DFT results

PET-OMat-S (machine-learned potential) gives AlB2AsPSb (space group Cm) an E_form of 0.07 eV per atom.
PET-OMAD-S (machine-learned potential) predicts that Al4N3As (space group R-3m) has an E_form of -0.84 eV per atom.
r²SCAN predicts that Ba6CuAg (space group P-31c) has an E_form of -0.03 eV per atom.
r²SCAN gives YPtNiIn (space group P63mc) an E_form of -0.77 eV per atom.
r²SCAN predicts that Mg3PdSn (space group Pmma) has an E_form of -0.35 eV per atom.
r²SCAN gives Pd12SnSb3 (space group P4/mmm) an E_form of -0.39 eV per atom.
r2SCAN+rVV10 gives K3Ag2CdCl9 (space group P-3m1) an E_form of -1.44 eV per atom.
rev-vdW-DF2 gives SrAuSi2 (space group Cmcm) (remark: doubtful: it includes the strain energy of another functional's geometry) an E_form of -0.47 eV per atom.
r²SCAN predicts that SrCuMg2F8 (space group Cmmm) has an E_form of -3.36 eV per atom.
r2SCAN+rVV10 gives Sb2S5 (space group Ama2) an E_form of -0.17 eV per atom.
r²SCAN gives ZrMoCr4 (space group F-43m) an E_form of 0.24 eV per atom.
r²SCAN predicts that YbPo (space group Fm-3m) has an E_form of -1.51 eV per atom.